Calculated properties

compound & symmetry & theory & remark & result \\
\hline
WS$_3$ & P4/nmm, no. 129 & GGA-PBE & doubtful & unit cell volume (Z = 2) 259.7 Å³ \\
TiNbNi$_2$Cu & Ama2, no. 40 & GAM & - & unit cell volume (40 atoms) 566.5 Å³ \\
TiV$_2$S$_4$ & C2/m, no. 12 & GGA-PBEsol & - & unit cell volume 212.2 Å³; number of atoms in the cell 14; volume per atom 15.16 Å³ \\
HgZnSiS$_4$ & I$\bar{4}$, no. 82 & r2SCAN+rVV10 & - & unit cell volume 310.7 Å³; number of formula units Z 2; volume per atom 22.19 Å³ \\